Crystal & Symmetry & Method & Remark & Result \\
\hline
In2Zr3Te6 & C2/m & r2SCAN+rVV10 & - & reflectivity for light of wavelength 450 nm 35 %; reflectivity for light of wavelength 550 nm 35 %; reflectivity for light of wavelength 633 nm 39 %; reflectivity for light of wavelength 650 nm 40 % \\
film of face-centered cubic Pt(110) on cubic LaAlO3(110) & - & r2SCAN+rVV10 with HSE06 band edges & this method failed a lab check: a barrier's change between two metals on one substrate & n-type Schottky barrier height 2.23 eV; p-type Schottky barrier height 2.64 eV \\
MgNiSn3 & Cmmm & DFT-r2SCAN & - & L* value 82; color coordinate a* -1; CIELAB b* 3; colour coordinate C* (CIELAB) 3 \\
AgZnNi2F8 & C2/m & r2SCAN+U & - & F 2p electron count per atom (filled states) 5.7; occupied F 2p band centre relative to the VBM -3.64 eV \\